Calculated properties

Within r2SCAN meta-GGA, ZrNbSb [I4/mmm] (+2% biaxial strain in the (100) plane, other dimensions held) is found to have an average nearest-neighbor distance ⟨d_NN⟩ of 2.954 angstrom, a d_min(Sb–first shell) of 2.947 angstrom and a first-shell Sb bond distance (max.) of 3.010 angstrom. Ir(100) on a CuMnAs(001) substrate was studied in r2SCAN+rVV10, where its ideal work of separation equals 5.34 J m-2, its shortest distance across the interface equals 2.67 angstrom and its V_CPD equals 1.05 eV. plutonium oxyfluoride [P4/nmm] was studied in HSE06 hybrid DFT (remark: doubtful), where its calculated energy band gap equals 2.1 eV. Within HSE06 hybrid DFT, AgCuGeSe3 [Cc] is found to have a calculated energy band gap of 0.6 eV. Within r2SCAN+rVV10 with HSE06 band edges, CaGeN2(001) with an YMg(100) overlayer (remark: this method failed a lab check: a barrier's change between two metals on one substrate) is found to have a Schottky barrier Φ_n of 1.45 eV and a Schottky barrier Φ_p of 2.56 eV. Within r2SCAN meta-GGA, PbTaF7 [P21/m] is found to have a B_0 of 55 GPa. Within HSE06+SOC, In0.875Al0.125As/GaAs0.1875Sb0.8125 on InAs(001) is found to have a band offset CBM(GaAs0.1875Sb0.8125) − CBM(In0.875Al0.125As) of 0.496 eV, a band offset VBM(In0.875Al0.125As) − VBM(GaAs0.1875Sb0.8125) of -0.561 eV, a calculated band gap of In0.875Al0.125As of 0.487 eV and a calculated band gap of GaAs0.1875Sb0.8125 of 0.422 eV. Within HSE06 hybrid DFT, AcVO4 [I4_1/a] is found to have a calculated smallest direct gap of 4.92 eV.